Simulation summary

VZr2Se6 (P-31m) / BEEF-vdW / computed E_gap 0.00 eV
MnTi2Te6 (P-3m1) / HSE / computed E_gap 0.00 eV
monoclinic NbCaBa2Se6 (No. 12) / HSE / computed E_gap 0.00 eV
β-CuRbC2, (110) surface, 6.3 Å thick / optB88-vdW / computed E_gap 2.27 eV
monoclinic Ag2Mo5 (No. 12) / GGA-PBEsol / computed E_gap 0.00 eV
orthorhombic Np2MnCuO8 (No. 65) / HSE / computed E_gap 0.65 eV
tetragonal Al4Au3PdBa2 (No. 115) / r²SCAN / computed E_gap 0.00 eV
BeO (P42/mnm), -1.2% biaxial strain in the (100) plane / GGA-PBEsol / computed E_gap 7.20 eV [experimental value: unstrained BeO (bromellite, P63mc): band gap = 10.2 eV]
triclinic ScAc8Y7O24 (No. 2) / r²SCAN / computed E_gap 5.07 eV
trigonal TlNaGeF6 (No. 149) / HSE / computed E_gap 6.27 eV
monoclinic SnMnAc2O6 (No. 12) / HSE / computed E_gap 3.02 eV
monoclinic NiEuGe (No. 14) / r²SCAN / computed E_gap 0.00 eV
trigonal InSrRbCl6 (No. 163) / r2SCAN+rVV10 / computed E_gap 4.49 eV
Cs2PuBr4F2 (C2/m) / HSE / computed E_gap 2.34 eV
monoclinic AlCuSTe (No. 9), +3% biaxial strain parallel to (001) / CAM-B3LYP+SOC / computed E_gap 5.02 eV
rhombohedral ScBiO3 (No. 161) / BEEF-vdW / computed E_gap 3.28 eV